First-principles data

compound; symmetry; method; remark; result
Fe₂P; I4/mcm, no. 140; DFT-HSE06; doubtful; "cell volume V 151.6 Å³; number of atoms in the cell 12"
WCrO₆; Amm2, no. 38; MACE-MPA-0 (machine-learned potential); -; "unit-cell volume 220.6 Å³; number of formula units Z 2; volume per atom 13.78 Å³"
CoMnO₂(BO₃); P2₁/c, no. 14; r2SCAN+U; -; "cell volume V 291.8 Å³; number of formula units Z 4; volume per atom 9.120 Å³"
TaW₂Mo; C2/c, no. 15; DFT-PBEsol; -; "volume of the conventional unit cell 256.3 Å³; number of atoms in the cell 16"
LaIrCN; P4/nmm, no. 129; DFT-r2SCAN; -; volume of the conventional unit cell (Z = 2) 110.4 Å³
Ba₂SiTeSe₃; P2₁/m, no. 11; DFT-HSE06; -; volume of the unit cell (14 atoms) 453.3 Å³
MgSc2N2F2; F-43m; SevenNet-0 (machine-learned potential); -; "volume of the conventional unit cell 767.4 Å³; number of atoms in the cell 56"
MgLa3Ru; Pm-3m; AM05; -; cell volume V (5 atoms) 164.9 Å³
CdSnAs2; R-3m; r2SCAN+rVV10; -; "unit cell volume (hexagonal axes) 269.5 Å³; number of formula units Z 3"
Y(OH)F2·H2O; Pnma; r2SCAN+rVV10; -; "cell volume V 287.7 Å³; number of formula units Z 4; volume per atom 8.990 Å³"
Hf₂Sn; I4/mmm, no. 139; DFT-PBEsol; -; "volume of the conventional unit cell 126.9 Å³; number of formula units Z 2; volume per atom 21.15 Å³"
Cd₅ZnS₃Te₃; Cm, no. 8; MACE-MPA-0 (machine-learned potential); -; "unit cell volume 717.5 Å³; number of atoms in the cell 24"
Na₂SiO₃; Cmc2₁, no. 36; HSEsol; -; cell volume V (Z = 4) 301.7 Å³
GdSc₃S₆; P6₃/m, no. 176; DFT-r2SCAN; -; unit-cell volume (20 atoms) 460.8 Å³
MgHg₂ZnS₄; I4̄2m, no. 121; PBEsol0+SOC; -; "cell volume V 361.8 Å³; number of formula units Z 2"
InAlN₂; P3m1, no. 156; PET-OMat-S (machine-learned potential); -; "conventional cell volume 159.2 Å³; number of formula units Z 3"
MgZn₃Te₄; I4̄2m, no. 121; DFT-r2SCAN; -; "conventional cell volume 477.0 Å³; number of formula units Z 2"
Al₂B₃P₄As; R3m, no. 160; r2SCANh; -; "volume of the unit cell (hexagonal axes) 460.3 Å³; number of formula units Z 3; volume per atom 15.34 Å³"
Co3Mn5O9; P21; r2SCAN+U; -; conventional cell volume (34 atoms) 403.6 Å³
Zr4Al7B; P-6m2; DFT-PBEsol; -; "cell volume 202.6 Å³; number of formula units Z 1"
Ba₄CuAu₂Zn; Cm, no. 8; PET-OMAD-S (machine-learned potential); -; "unit cell volume 1024 Å³; number of formula units Z 4; volume per atom 31.99 Å³"
LaIrP; P63/mmc; DFT-r2SCAN; -; "unit cell volume (6 atoms) 125.0 Å³; volume per atom 20.84 Å³"
Ga₄GeP₂Se; I4̄2m, no. 121; DFT-HSE06; -; unit-cell volume (16 atoms) 353.4 Å³
Tl2Zr4N3; P-3m1; DFT-r2SCAN; -; "cell volume (9 atoms) 145.6 Å³; volume per atom 16.18 Å³"